formula	symmetry	case	theory	remark	result
Sc8AsP3Te4	R-3m	on the lattice of Sc8AsP3Se4	PBEsol	-	near-Fermi-level density of states (DOS, window half-width ≈ 0.4 eV) 0.372 states/eV per atom
Zr₂CrMnFe₂	C2/m	-	r²SCAN	doubtful	near-Fermi-level density of states (DOS, window half-width ≈ 0.4 eV) 0.866 states/eV per atom; DOS spin polarization near E_F 6.95 %; max. Γ phonon freq. (computed cell) 324.0 cm⁻¹; maximum spin magnetic moment on a single atom 3.050 μB; alloy formation enthalpy from the R3̄m parent compounds Zr₂CrMn₃ and Zr₂CrFe₃ -4.342 meV atom⁻¹
ScTiGe	P4/nmm	-	HSE06	-	near-Fermi-level density of states (DOS, window half-width ≈ 0.4 eV) 0.542 states/eV per atom; max. Γ phonon freq. (computed cell) 323.2 cm⁻¹
Sc6Pb2S	P-3m1	-	LDA (VWN)	-	near-Fermi-level density of states (DOS, window half-width ≈ 0.4 eV) 1.208 states/eV per atom
Ca₂Pd₄CuAs₃	P4̄m2	Ca(Pd)⁰ (site 2 of 3), supercell size: 30 atoms	r²SCAN+SOC	-	near-Fermi-level density of states (DOS, window half-width ≈ 0.4 eV) 0.380 states/eV per atom
ZnGeSe₃	R3̄	-	PBEsol+D3	-	near-Fermi-level density of states (DOS, window half-width ≈ 0.4 eV) 0.238 states/eV per atom
YPdZn₄	F4̄3m	Hf(Y), 1 out of 4	vdW-DF-cx	doubtful: the cells may differ in a second way, such as a distortion that only some of them made, so their differences needn't come from the stated change	near-Fermi-level density of states (DOS, window half-width ≈ 0.4 eV) 0.567 states/eV per atom
Sc₃Ti₃Ru₂Al₄	I4/mmm	[100]–[001] shear strain: +6.75%	HSE06	-	near-Fermi-level density of states (DOS, window half-width ≈ 0.4 eV) 0.522 states/eV per atom; strain energy per atom 21.36 meV atom⁻¹; shearing stress (τ) 6.276 GPa
HfPd₅In₄	P4/mmm	-	r²SCAN	-	near-Fermi-level density of states (DOS, window half-width ≈ 0.4 eV) 0.350 states/eV per atom
Ti3C2N	C2/m	Mo substituting for Ti (site 2 of 2), 1 in 15	PBEsol	-	near-Fermi-level density of states (DOS, window half-width ≈ 0.4 eV) 0.296 states/eV per atom
Zr₃Ti₃NbN₇	Cm	O(N) (site 1 of 7), 1 out of 21	BEEF-vdW	-	near-Fermi-level density of states (DOS, window half-width ≈ 0.4 eV) 0.408 states/eV per atom
Ga₂AlN₂P	P3m1	In(Ga) (next to 4 N), 1 out of 8	PBEsol	-	near-Fermi-level density of states (DOS, window half-width ≈ 0.4 eV) 0.086 states/eV per atom